Calculated properties

Formula & Symmetry & Theory & E_form [eV/atom] \\
\hline
SrHfN2 & P4/nmm & r2SCAN meta-GGA & -1.6 \\